Calculated properties

Task: estimate the r2SCAN result for HfZr4C5 (R-3m).
Answer: net magnetic moment μ 0.00 μB/atom

Task: estimate the r2SCAN+rVV10 result for Bi₂PbSe₄ (R-3m).
Answer: net magnetic moment μ 0.00 μB/atom

Task: estimate the r2SCAN result for monazite-type O₄SeSr.
Answer: net magnetic moment μ 0.00 μB/atom

Q: What does r2SCAN+U give for O₄PtV (I4₁md)?
A: The net magnetic moment μ is 0.00 μB/atom.